Simulation summary

| Formula | Symmetry | Case | Theory | Remark | Result | experiment |
|---|---|---|---|---|---|---|
| LaPd2Bi2 | P4/nmm | - | r2SCAN+rVV10 | - | unscreened Drude plasma energy 3.85 eV; minimum unscreened plasma energy over polarizations 3.32 eV; lowest-energy plasmon 11.22 eV; solar energy absorption of an opaque layer 44 %; visible light transmittance of a 10 nm film 27 %; bandwidth of hyperbolic dispersion 0.00 eV | - |
| potassium manganese tin bromide (K$_{3}$Mn$_{2}$SnBr$_{9}$) | P$\bar{3}$m1 | - | r2SCAN+U+rVV10 | - | average Bader charge of K 0.90 e; average Bader charge of Mn 1.35 e; average Bader charge of Sn 1.23 e; average Bader charge of Br -0.74 e | - |
| RaCrF4 | I4/mcm | - | r2SCAN+U shifted to the HSE06 gap | - | n$_{∞}$ 1.54; high-frequency dielectric constant 2.36; n(589 nm) 1.55; Δn(λ → ∞) 0.010; Δn at 589 nm 0.012; ν$_{d}$ 60 | - |
| Ca5Rh2 | C2/c | - | linear response in r2SCAN | - | electron-phonon coupling strength from r²SCAN with any correction for spin-orbit interaction 0.16 | - |
| Ga$_{7}$P$_{3}$As$_{4}$ | R3m | - | r2SCAN meta-GGA | - | E$_{form}$ -0.48 eV atom⁻¹ | - |
| Ba$_{8}$MgIn$_{2}$ intermetallic | C2/m | - | r2SCAN meta-GGA | - | E$_{form}$ -0.26 eV atom⁻¹ | - |
| SrPdAgZn | R3m | - | r2SCAN meta-GGA | - | colour parameter L* 82; a* 3; CIELAB b* 11; chroma C* 12 | - |
| Cu$_{3}$In$_{2}$P$_{4}$O$_{16}$ | P2$_{1}$/c | - | r2SCAN meta-GGA | - | 1D u$_{rms}$(Cu) at 298 K 0.088 angstrom; 1D u$_{rms}$(In) at 298 K 0.070 angstrom; 1D u$_{rms}$(P) at 298 K 0.069 angstrom; 1D u$_{rms}$(O) at 298 K 0.090 angstrom | - |
| Rh(100)/HfSe$_{2}$(0001) interface | - | - | r2SCAN+rVV10 | - | shortest interatomic distance across the interface 2.42 angstrom; interfacial dipole 0.10 eV | - |
| CoRuP | P4/nmm | - | r2SCAN meta-GGA | - | modulus of the ruthenium nuclear quadrupole coupling e²Qq/h 124 MHz; max. NQR freq. (Ru) 37.1 MHz; phosphorus electric field gradient (V$_{zz}$) -2.81 ×10²¹ V/m²; η$_{Q}$(P) 0.00 | - |
| InSb$_{2}$Te$_{4}$ | R$\bar{3}$m | neutral vacant Sb site, Sb-rich | r2SCAN+rVV10 | - | unrelaxed defect formation energy 0.81 eV | - |
| lanthanum gallium nitride (La$_{4}$Ga$_{2}$N) | C2/m | - | r2SCAN meta-GGA | - | bulk modulus K 53 GPa | - |
| SrRhSi2 | P21/m | - | r2SCAN meta-GGA | - | number of 4d electrons per rhodium atom in filled states 8.5; Rh 4d-band center vs. E$_{F}$ (occupied states) -3.34 eV; number of 3p electrons per silicon atom in filled states 3.0; Si 3p-band center vs. E$_{F}$ (occupied states) -3.35 eV | - |
| ScHfPdCu intermetallic | F$\bar{4}$3m | - | r2SCAN meta-GGA | - | volume per atom 17.5 Å³ per atom | - |
| Rb2Al2Sb3 | C2/m | at 300 K | r2SCAN+rVV10 | - | phonon frequency below which 50% of the heat is carried 32 cm^-1; phonon frequency below which 90% of the heat is carried 85 cm^-1 | - |
| strontium hafnium selenide (SrHf$_{4}$Se$_{8}$) | R$\bar{3}$m | - | r2SCAN+rVV10 | - | strontium electric field gradient (V$_{zz}$) -2.78 ×10²¹ V/m²; η$_{Q}$(Sr) 0.00; modulus of the strontium nuclear quadrupole coupling e²Qq/h 20.5 MHz; max. NQR freq. (Sr) 3.42 MHz | - |
| LaNiAu$_{2}$ intermetallic | Cmcm | - | r2SCAN meta-GGA | - | lanthanum electric field gradient (V$_{zz}$) 5.35 ×10²¹ V/m²; modulus of the lanthanum nuclear quadrupole coupling e²Qq/h 26.6 MHz; max. NQR freq. (La) 5.63 MHz; nickel electric field gradient (V$_{zz}$) 5.22 ×10²¹ V/m²; η$_{Q}$(Ni) 0.11 | - |
| Sr2Pt2Al | Immm | - | r2SCAN meta-GGA | - | imaginary dielectric function ε$_{2}$ (interband only) at 0.5 eV 63; imaginary dielectric function ε$_{2}$ (interband only) at 0.75 eV 37; imaginary dielectric function ε$_{2}$ (interband only) at 1 eV 25; imaginary dielectric function ε$_{2}$ (interband only) at 1.25 eV 20; imaginary dielectric function ε$_{2}$ (interband only) at 1.5 eV 14; imaginary dielectric function ε$_{2}$ (interband only) at 2 eV 9.6 | - |
| non-crystalline W$_{79}$Ta$_{21}$ | - | - | r2SCAN meta-GGA | a learned potential made the glass; some cells are partly ordered; not converged | 300 K thermopower 0.5 μV K⁻¹ | - |
| rock-salt SrSe | - | - | DFT (PBEsol) | - | E$_{form}$ -2.08 eV atom⁻¹ | formation enthalpy -385.8 kJ/mol (298 K) |
| NiZnGa$_{2}$ intermetallic | Cmcm | - | r2SCAN meta-GGA | - | number of 3d electrons per nickel atom in filled states 8.9; Ni 3d-band center vs. E$_{F}$ (occupied states) -2.22 eV; number of 3d electrons per zinc atom in filled states 10; Zn 3d-band center vs. E$_{F}$ (occupied states) -7.57 eV; number of 4s electrons per gallium atom in filled states 1.2; Ga 4s-band center vs. E$_{F}$ (occupied states) -6.69 eV | - |
| TlAgO$_{5}$Se | C2/c | - | r2SCAN meta-GGA | - | d$_{NN}$(Se–O) 1.65 angstrom; d$_{NN}$(Tl–O) 2.03 angstrom; d$_{NN}$(Ag–O) 2.25 angstrom | - |
| TaNbVW$_{9}$ intermetallic | Imm2 | - | r2SCAN meta-GGA | - | volume per atom 16.0 Å³ per atom | - |
| Au$_{2}$Rb$_{4}$AsP | Amm2 | - | r2SCAN+SOC | - | spin-orbit-induced spin splitting in the valence band 0.00 meV; spin-orbit-induced spin splitting in the conduction band 0.00 meV | - |
| potassium chromium oxide (K$_{2}$CrO$_{4}$) | Pnma | - | PBE+D3 | of the electrons alone, at long wavelengths | refractive index 1.67; double refraction 0.0179 | refractive index 1.74 (orthorhombic, at 589 nm, 298 K, anisotropic crystal) |
| Hg$_{2}$MgSe$_{2}$S | Cmc2$_{1}$ | conduction electrons | HSE06+SOC | - | Seebeck coefficient α for a doping density of 1e+18/cm³ at 900 K -378 μV K⁻¹; Seebeck coefficient α for a doping density of 1e+19/cm³ at 900 K -193 μV K⁻¹; Seebeck coefficient α for a doping density of 1e+20/cm³ at 900 K -67 μV K⁻¹ | - |
| calcium nickel nitride (Ca$_{6}$NiN$_{5}$) | P6$_{3}$/mcm | - | r2SCAN meta-GGA | - | volume per atom 16.8 Å³ per atom | - |
| orthorhombic PdSe$_{2}$ | Pbca | - | HSE06+SOC | - | Seebeck coefficient at zero doping and 300 K with 1/τ(E) ∝ DOS(E) -355 μV K⁻¹; Seebeck coefficient at zero doping and 600 K with 1/τ(E) ∝ DOS(E) -132 μV K⁻¹; Seebeck coefficient at zero doping and 900 K with 1/τ(E) ∝ DOS(E) -35 μV K⁻¹ | - |
| La2InO2 | I4/mmm | - | r2SCAN+SOC | - | volume per atom 24.5 Å³ per atom | - |
| potassium indium selenide (K$_{3}$InSe$_{3}$) | C2/m | - | r2SCAN+rVV10 | - | electron effective mass at 20° from the normal to the ab plane 0.27 m0; electron mass parallel to the b-axis 0.31 m0; electron effective mass at 17° from [10$\bar{1}$] 0.38 m0 | - |
| Na3AlAs2 | Ibam | temperature: 300, carriers: electrons, doping: 19 | AMSET in r2SCAN | - | AMSET-calculated electron mobility μ$_{e}$ at 300 K 122 cm²/(V s); AMSET thermopower at n = 10¹⁹ cm⁻³ and T = 300 K -141 μV K⁻¹; peak n-type thermoelectric power factor S²σ at 300 K from AMSET 16.0 μW/(cm K²) | - |
| AsPO$_{5}$ | P2$_{1}$2$_{1}$2$_{1}$ | holes in the valence band | r2SCAN+SOC | The holes are so heavy that they may hop rather than move in bands, which the calculation assumes | Seebeck coefficient α for a doping density of 1e+18/cm³ at 600 K 809 μV K⁻¹; Seebeck coefficient α for a doping density of 1e+19/cm³ at 600 K 611 μV K⁻¹; Seebeck coefficient α for a doping density of 1e+20/cm³ at 600 K 412 μV K⁻¹; Seebeck coefficient α for a doping density of 1e+21/cm³ at 600 K 210 μV K⁻¹ | - |